First-principles data

| Formula | Space group | Functional | Result |
|---|---|---|---|
| CrFeB | Ima2 | DFT-r2SCAN | Bader volume averaged over Cr sites 9.1 Å^3; Bader volume averaged over Fe sites 10.1 Å^3; Bader volume averaged over B sites 8.3 Å^3 |
| K2Bi8Se13 | No. 12 | r2SCAN+rVV10 | Bader volume averaged over K sites 22.1 Å^3; Bader volume averaged over Bi sites 24.3 Å^3; Bader volume averaged over Se sites 34.0 Å^3 |
| DyGa3 | Pm-3m | DFT-r2SCAN | Bader volume averaged over Dy sites 16.3 Å^3; Bader volume averaged over Ga sites 19.8 Å^3 |
| NaTlTiF6 | No. 149 | DFT-r2SCAN | Bader volume averaged over Na sites 8.3 Å^3; Bader volume averaged over Tl sites 32.3 Å^3; Bader volume averaged over Ti sites 6.5 Å^3; Bader volume averaged over F sites 17.1 Å^3 |
| KNa4GaO4 | No. 61 | DFT-r2SCAN | Bader volume averaged over K sites 19.6 Å^3; Bader volume averaged over Na sites 9.1 Å^3; Bader volume averaged over Ga sites 9.1 Å^3; Bader volume averaged over O sites 19.9 Å^3 |
| PdInGe | No. 216 | DFT-r2SCAN | Bader volume averaged over Pd sites 20.1 Å^3; Bader volume averaged over In sites 19.2 Å^3; Bader volume averaged over Ge sites 20.4 Å^3 |
| BaMg4Sn2 | No. 136 | DFT-r2SCAN | Bader volume averaged over Ba sites 29.5 Å^3; Bader volume averaged over Mg sites 12.6 Å^3; Bader volume averaged over Sn sites 56.7 Å^3 |
| SrIn4Ga2 | No. 65 | DFT-r2SCAN | Bader volume averaged over Sr sites 21.7 Å^3; Bader volume averaged over In sites 26.4 Å^3; Bader volume averaged over Ga sites 25.7 Å^3 |
| C14H12CdN4O2S2 | No. 2 | r2SCAN+rVV10 | Bader volume averaged over Cd sites 16.0 Å^3; Bader volume averaged over C sites 10.1 Å^3; Bader volume averaged over O sites 14.0 Å^3; Bader volume averaged over N sites 17.0 Å^3; Bader volume averaged over H sites 6.1 Å^3; Bader volume averaged over S sites 31.1 Å^3 |
| Zn2(BO3)Br | No. 167 | DFT-r2SCAN | Bader volume averaged over Zn sites 11.6 Å^3; Bader volume averaged over B sites 1.7 Å^3; Bader volume averaged over O sites 16.6 Å^3; Bader volume averaged over Br sites 43.0 Å^3 |
| Y2Ru5Al9 | No. 139 | DFT-r2SCAN | Bader volume averaged over Y sites 14.8 Å^3; Bader volume averaged over Ru sites 28.6 Å^3; Bader volume averaged over Al sites 8.8 Å^3 |
| LaSc2MgPt2 | P-3m1 | DFT-r2SCAN | Bader volume averaged over La sites 23.9 Å^3; Bader volume averaged over Sc sites 12.2 Å^3; Bader volume averaged over Mg sites 7.2 Å^3; Bader volume averaged over Pt sites 38.3 Å^3 |
| Cs3Ca2InCl9 | No. 164 | r2SCAN+rVV10 | Bader volume averaged over Cs sites 39.6 Å^3; Bader volume averaged over Ca sites 12.6 Å^3; Bader volume averaged over In sites 18.2 Å^3; Bader volume averaged over Cl sites 33.9 Å^3 |
| C11H15Cl2N2O3Re | No. 4 | r2SCAN+rVV10 | Bader volume averaged over N sites 10.9 Å^3; Bader volume averaged over H sites 6.1 Å^3; Bader volume averaged over Re sites 12.2 Å^3; Bader volume averaged over C sites 9.2 Å^3; Bader volume averaged over O sites 16.1 Å^3; Bader volume averaged over Cl sites 31.7 Å^3 |
| Bi2SeS2 | No. 71 | r2SCAN+rVV10 | Bader volume averaged over Bi sites 22.6 Å^3; Bader volume averaged over Se sites 38.1 Å^3; Bader volume averaged over S sites 30.9 Å^3 |
| HfIn2 | Cmmm | DFT-r2SCAN | Bader volume averaged over Hf sites 18.1 Å^3; Bader volume averaged over In sites 23.6 Å^3 |